Q: What does HSE06 give for N on O's site in PbUO2(SeO3)2 in Pmc21 (site 4c at 0.35 0.35 0.61)?
A: The charge-state transition level (3+/2+) referenced to the VBM is 0.57 eV, the charge-state transition level (3+/2+) under the CBM is 2.98 eV, the charge-state transition level (0/1-) referenced to the VBM is 1.57 eV and the charge-state transition level (0/1-) under the CBM is 1.98 eV.

Task: estimate the r2SCAN with HSE06 band edges result for H_i in Ca2TiSnSi2O10 in P-1, No. 2 (at the defect's most favorable μ limit) (remark: further charges may be stable).
Answer: E_form at the VBM (q = +1) -2.44 eV, E_form at the VBM (q = 0) 1.27 eV and E_form at the VBM (q = -1) 6.85 eV

Q: What does r2SCAN give for ScZrGa in P63/mmc?
A: The real part of the dielectric function at 633 nm is 2.3 and the ε2 at 633 nm is 18.

Task: estimate the HSE06 result for Tl5AsS4 in C2/m, No. 12.
Answer: calculated minimum direct band gap 0.61 eV, calculated band gap with SOC 0.52 eV and calculated SOC-corrected minimum direct gap 0.52 eV

Q: What does HSE06 give for Hf on Si's site next to P on Si's site in beta-Si3N4 in P63/m?
A: The metastable charge-state transition level (1+/0) referenced to the VBM is 3.97 eV, the metastable charge-state transition level (1+/0) under the CBM is 1.81 eV, the metastable charge-state transition level (0/1-) referenced to the VBM is 3.41 eV, the metastable charge-state transition level (0/1-) under the CBM is 2.36 eV, the metastable charge-state transition level (1-/2-) referenced to the VBM is 4.95 eV and the metastable charge-state transition level (1-/2-) under the CBM is 0.82 eV.

Task: estimate the Eliashberg theory (on r2SCAN's linear response, with PBEsol's spin-orbit correction) result for OsAl intermetallic in Pm-3m, No. 221.
Answer: λ × mean-squared phonon energy from r2SCAN (SOC correction included, if any) 181 meV² and α²F-weighted log-average phonon energy from r2SCAN, including any correction for SOC 15.3 meV

Task: estimate the r2SCAN+U shifted to the HSE06 gap result for lithium vanadium oxide (Li6V2O7) in P-1, No. 2.
Answer: energy at which direct absorption first reaches 1 per micrometre 3.09 eV, calculated blueshift of the absorption onset from the bandgap 0.10 eV, energy at which direct absorption first reaches 10 per micrometre 3.32 eV, absorption coefficient at 589 nm from direct transitions 0.00 per μm and photovoltaic efficiency limit of a 0.5 μm film from direct optical transitions 2.8 %

Q: What does r2SCAN+U+rVV10 give for scandium chromium bromide (ScCrBr6) in P-31c, No. 163?
A: The average chromium spin moment with its induced spin polarisation included is 3 Bohr magnetons.

Q: What does r2SCAN give for strontium copper oxide (Sr4CuO5) in P2/m, No. 10?
A: The crystallographic density Dx is 5.24 g/cm^3, the energy relative to the most stable decomposition products is 74 meV/atom and the cohesive energy (E_coh) is 5.03 eV atom⁻¹.

Q: What does r2SCAN give for LaTa4O12 in Im-3m?
A: The La-site Vzz is 0.00 ×10²¹ V/m², the Ta-site Vzz is -17.2 ×10²¹ V/m², the EFG asymmetry parameter η at the Ta site is 0.00, the abs(CQ) for Ta is 1315 MHz, the highest pure quadrupole resonance frequency of tantalum is 282 MHz and the O-site Vzz is -0.88 ×10²¹ V/m².

Task: estimate the r2SCAN result for Tl7SbH12 in Pm, No. 6.
Answer: number of electrons in occupied 5p states per Sb atom 3.3, mean energy of the filled antimony 5p states measured from the Fermi level -2.22 eV, number of electrons in occupied 1s states per H atom 1.0 and mean energy of the filled hydrogen 1s states measured from the Fermi level -7.13 eV

Task: estimate the r2SCAN result for NiAg intermetallic in R-3m, No. 166.
Answer: minimum optical phonon frequency ω_min at the Γ point (imaginary modes negative) 56.10 cm^-1

Task: estimate the r2SCAN result for Ti4IrAu intermetallic in P4/mmm, No. 123.
Answer: C11 288 GPa, C12 93.1 GPa, C13 137 GPa, C33 188 GPa, C44 107 GPa and C66 72.6 GPa

Q: What does r2SCAN give for CsHgPO4 in Pnma, No. 62?
A: The convex hull distance ΔE_hull is 0.0 meV/atom, the cohesive energy (E_coh) is 4.18 eV atom⁻¹, the crystallographic density Dx is 5.66 g/cm^3 and the energy of formation including the spin-orbit interaction is -1.911 eV atom⁻¹.

Q: What does r2SCAN+D3(BJ) give for a two-dimensional structure of HfSn2S4Se2 in C2/m, No. 12 (3 ML)?
A: The cleavage energy Ecl is 0.32 J/m2.

Q: What does r2SCAN give for lanthanum gold silicide (LaAu4Si2) in Cmmm, No. 65?
A: The electronic DOS at the Fermi energy is 0.31 per eV per atom.

Q: What does r2SCAN+rVV10 shifted to the HSE06 gap give for Swarts reagent in Imm2, No. 44?
A: The energy at which direct absorption first reaches 1 per micrometre is 6.74 eV, the calculated blueshift of the absorption onset from the bandgap is 0.11 eV, the energy at which direct absorption first reaches 10 per micrometre is 6.94 eV, the absorption coefficient at 589 nm from direct transitions is 0.00 per μm and the photovoltaic efficiency limit of a 0.5 μm film from direct optical transitions is 0.0 %.

Task: estimate the WC result for SrPt3Al2 intermetallic in P6/mmm, No. 191 (at the lattice parameters of LaPt3Al2).
Answer: density of states N(E) averaged over approximately EF ± 0.2 eV 0.280 states/eV per atom

Q: What does HSE06 give for neodymium dioxymonocarbonate in Cmcm, No. 63 (remark: 4f levels left out)?
A: The calculated minimum direct band gap is 5.54 eV.

Task: estimate the r2SCAN+rVV10 result for the (001) facet of Bi3O2Se3 in I4/mmm, No. 139 (top layer Se, then Bi, from the bulk band edges).
Answer: surface electron affinity (EA) 4.48 eV

Q: What does r2SCAN give for amorphous Al0.5Ga0.5O0.91N0.39 on GaN (remark: a learned potential made the glass)?
A: The insulator density is 3.97 g/cm^3 and the ε∞ of the gate dielectric is 3.52.

Task: estimate the B3LYP result for Al7P3As2Sb2 in R3m, No. 160 (at the lattice parameters of Ga7P3As2Sb2).
Answer: calculated energy band gap 1.42 eV

Q: What does r2SCAN+rVV10 give for WMo2Te4Se2 in P-6m2, No. 187?
A: The hole effective mass in the ab plane is 0.86 m0 and the effective hole mass along the crystallographic c axis is 28 m0.

Task: estimate the r2SCAN result for Mg2InAl in P4/mmm.
Answer: volume 20.8 Å³ per atom

Task: estimate the r2SCAN+U result for lithium uranium chloride (LiUCl4) in I4_1/a, No. 88.
Answer: number of electrons in occupied 6d states per U atom 1.6, number of electrons in occupied 5f states per U atom 3.2, occupied U 5f band center relative to the valence band maximum -0.17 eV, number of electrons in occupied 3p states per Cl atom 5.5 and occupied Cl 3p band center relative to the valence band maximum -4.07 eV

Task: estimate the r2SCAN+rVV10 result for indium thorium telluride (InTh4Te3) in Im-3m, No. 229.
Answer: volume 28.7 Å³ per atom

Q: What does r2SCAN shifted to the HSE06 gap give for RhRuF6 in R-3?
A: The calculated blueshift of the absorption onset from the bandgap is 0.12 eV, the energy at which direct absorption first reaches 10 per micrometre is 2.68 eV, the absorption coefficient at 589 nm from direct transitions is 0.00 per μm and the photovoltaic efficiency limit of a 0.5 μm film from direct optical transitions is 8.9 %.

Task: estimate the r2SCAN+rVV10 result for triiodoborane in P6_3/m, No. 176.
Answer: one-dimensional rms displacement of B atoms at 0 K 0.068 Å and one-dimensional rms displacement of I atoms at 0 K 0.055 Å

Task: estimate the HISS result for copper oxide (Cu3O) in P-31m, No. 162 (pressurized to 12 GPa).
Answer: minimum optical phonon frequency ω_min at the Γ point (imaginary modes negative) 111.8 cm^-1

Task: estimate the r2SCAN+rVV10 result for hexagonal C(0001) grown on MgO(100), coincidence cell 2.
Answer: closest atomic contact across the interface 3.15 Å and potential step due to the interface dipole -0.190 eV

Q: What does r2SCAN+rVV10 give for cesium scandium uranium selenide (Cs2Sc2USe6) in C2/m, No. 12?
A: The abs(CQ) for Sc is 1.05 MHz and the highest pure quadrupole resonance frequency of scandium is 0.224 MHz.

Q: What does r2SCAN give for NaLi3(NH2)4 in I-4?
A: The number of electrons in occupied 2p states per N atom is 4.6, the occupied N 2p band center relative to the valence band maximum is -2.51 eV, the number of electrons in occupied 1s states per H atom is 0.4 and the occupied H 1s band center relative to the valence band maximum is -5.46 eV.